{"formula": "monoclinic Sc2Au2Zn3", "sg": "No. 12", "xc": "r2SCAN", "C11 [GPa]": 135, "C12 [GPa]": 92.6, "C13 [GPa]": 83.2, "C22 [GPa]": 178, "C23 [GPa]": 79.2, "C33 [GPa]": 154}
{"formula": "rhombohedral Rb4MgF6", "sg": "No. 167", "xc": "r2SCAN+rVV10", "modulus of rigidity (G) [GPa]": 19, "modulus of elasticity in tension [GPa]": 48}
{"formula": "rhombohedral ordered Sn0.5Ge1.5O3", "sg": "No. 146", "case": "at 1.5 GPa", "xc": "r2SCAN+rVV10", "remark": "without LO-TO splitting", "highest optical phonon frequency at Γ [1/cm]": 679}
{"formula": "BaMg2ZnGe", "sg": "I4mm", "xc": "r2SCAN", "hyperbolic window width [eV]": 0.00, "avg. Im ε_inter for λ from 800 to 2500 nm": 15}
{"formula": "cubic MnPtCoAl", "sg": "No. 216", "xc": "SevenNet-0 (machine-learned potential)", "polycrystalline longitudinal sound velocity [km s⁻¹]": 4.458, "shear sound speed (polycrystalline) [km s⁻¹]": 1.317, "θD from elastic constants [K]": 187.9}
{"formula": "rhombohedral KH3Cl4", "sg": "No. 167", "xc": "r2SCAN", "bulk modulus [GPa]": 12}
{"formula": "rhombohedral Ag2CuAl4", "sg": "No. 160", "xc": "TASK", "calculated E_gap [eV]": 0.0}
{"formula": "fluoborite (Mg3(BO3)F3)", "case": "Pm at the Mg position (Pm_Mg), in the growth that favours it most", "xc": "r2SCAN with HSE06 band edges", "remark": "further charges may be stable", "ΔHf (EF = E_VBM + Eg/2) [eV]": 0.92}
{"formula": "Sn2F3Cl", "sg": "P213", "case": "neutral Cl vacancy, 24-atom cell", "xc": "RS-DDH", "calculated maximum gap around the Fermi energy [eV]": 3.343, "calculated energy of the lowest unoccupied state relative to the highest occupied state [eV]": 1.097, "M_tot per cell [μ_B]": 0.999, "largest local magnetic moment (spin contribution) [μ_B]": 0.067}
{"formula": "ULMOF-2 (C14H8Li2O4)", "xc": "r2SCAN+rVV10", "mean on-site force constant Φii of Li [N/m]": 71, "mean on-site force constant Φii of H [N/m]": 230, "mean on-site force constant Φii of C [N/m]": 793, "mean on-site force constant Φii of O [N/m]": 415}
{"formula": "triclinic Cu(SCN)2", "sg": "No. 2", "xc": "r2SCAN+rVV10", "electric field gradient Vzz at Cu [×10²¹ V/m²]": -7.77, "quadrupole asymmetry parameter for copper": 0.72, "abs(CQ) for Cu [MHz]": 41.3, "highest Cu NQR frequency [MHz]": 22.4, "electric field gradient Vzz at C [×10²¹ V/m²]": -3.09, "quadrupole asymmetry parameter for carbon": 0.00}
{"formula": "monoclinic ScZr2N3", "sg": "No. 12", "case": "spin-orbit: if heavy", "xc": "phonons alone in r2SCAN, at 300 K", "ρph(300 K) from r2SCAN with any SOC correction [μΩ cm]": 16.96, "r2SCAN electron mean free path at 300 K, including any spin-orbit correction [nm]": 6.4}